[HSE12s] cubic AuCrZr2 in Fm-3m (remark: doubtful: a missing or small moment may come from starting with too little spin, or none): conventional cell volume = 293.7 Å³, number of atoms in the cell = 16
[r2SCAN] tetragonal Pd3ScLa2Ge4 in P-4m2: unit cell volume (Z = 1) = 204.3 Å³, volume per atom = 20.43 Å³
[r2SCAN] In4P3As in P-43m: unit-cell volume = 211.2 Å³, number of formula units Z = 1
[r2SCAN+rVV10] NaCu2S2 in R-3m: unit cell volume (hexagonal axes, 15 atoms) = 264.9 Å³
[MACE-MPA-0 (machine-learned potential)] rhombohedral Al2InScO6 in R3: volume of the unit cell (hexagonal axes, 30 atoms) = 316.4 Å³
[r2SCAN] orthorhombic strontium disilicide in Pmmn: unit cell volume (Z = 2) = 138.4 Å³, volume per atom = 23.07 Å³
[SCAN] C40 tantalum digermanide: conventional cell volume = 141.4 Å³, number of atoms in the cell = 9
[optB88-vdW] 1T-SnSe2 in P-3m1: unit cell volume = 82.30 Å³, number of atoms in the cell = 3
[PBE+D3(BJ)] zhangpeishanite (BaFCl): unit cell volume = 140.8 Å³, number of atoms in the cell = 6
[rev-vdW-DF2] trigonal TiHf2S5Se in P3m1: conventional cell volume = 192.4 Å³, number of formula units Z = 1, volume per atom = 21.38 Å³
[r2SCAN] trigonal ordered AgCNTe0.5Se0.5 in P3m1: cell volume V (16 atoms) = 440.8 Å³
[SCAN] 1T-zirconium diselenide: cell volume (3 atoms) = 79.71 Å³
[r2SCAN] Os2GeSi2 in Pbcn: unit cell volume (Z = 8) = 578.8 Å³, volume per atom = 14.47 Å³
[PBEsol] tetragonal PtU2C2 in I4/mmm: conventional cell volume (Z = 2) = 149.9 Å³
[SOGGA] Sr2LaFe2RuO9 in P-3m1: unit cell volume = 170.4 Å³, number of formula units Z = 1, volume per atom = 11.36 Å³
[r2SCANh] rhombohedral Pb2SbI in R-3m: cell volume V (hexagonal axes) = 436.3 Å³, number of atoms in the cell = 12, volume per atom = 36.36 Å³
[SevenNet-l3i5 (machine-learned potential)] tetragonal Co7Cu in P4/mmm: unit-cell volume = 88.12 Å³, number of atoms in the cell = 8
[optPBE-vdW] monoclinic LiSeAsTe in Cm: unit-cell volume = 201.0 Å³, number of atoms in the cell = 8, volume per atom = 25.13 Å³
[r2SCAN+D3] tetragonal Pb2CsBr5: volume of the conventional unit cell = 1087 Å³, number of atoms in the cell = 32
[HSE06] trigonal silicon mononitride in P-3m1: conventional cell volume (4 atoms) = 57.00 Å³, volume per atom = 14.25 Å³
[HSE06] hexagonal InPdTi4C2 in P-6m2: unit cell volume (8 atoms) = 111.0 Å³
[MACE-MPA-0 (machine-learned potential)] LiNbO3-type lithium tantalate: conventional cell volume (hexagonal axes) = 326.0 Å³, number of atoms in the cell = 30
[PBEsol] monoclinic tantalum pentoxide in Cm: unit cell volume = 533.9 Å³, number of atoms in the cell = 42, volume per atom = 12.71 Å³
[PBE] orthorhombic GaYLi2 in Pmma: cell volume = 170.6 Å³, number of formula units Z = 2, volume per atom = 21.32 Å³
[r2SCAN+U+rVV10] triclinic CoSbF6 in P-1: cell volume V = 419.8 Å³, number of atoms in the cell = 32, volume per atom = 13.12 Å³
[r2SCAN] orthorhombic Hf3SiC in Cmcm: unit cell volume (Z = 4) = 327.8 Å³, volume per atom = 16.39 Å³
[MS2] Li3Sb in Fm-3m: unit cell volume (16 atoms) = 275.6 Å³
[rev-vdW-DF2] monoclinic PtSn2Se5S in Cm: conventional cell volume = 431.4 Å³, number of formula units Z = 2
[PBEsol] SrPdIn in P-62m: conventional cell volume = 216.2 Å³, number of atoms in the cell = 9, volume per atom = 24.03 Å³
[r2SCAN] tetragonal TiSc in P4/mmm: conventional cell volume = 42.88 Å³, number of atoms in the cell = 2, volume per atom = 21.44 Å³
[vdW-DF-cx] rhombohedral IrSnF6 in R-3: unit-cell volume (hexagonal axes) = 336.3 Å³, number of formula units Z = 3
[r2SCAN] trigonal magnesium antimonide in P-3m1: unit cell volume (Z = 1) = 130.9 Å³